Zr3SbSe8 (space group R-3m) by r²SCAN+rVV10 → absorption cross section per unit volume of a small sphere in water from 400 to 700 nm 13 μm²/μm³, absorption cross section per unit volume of a small sphere in water from 700 to 1350 nm 2.3 μm²/μm³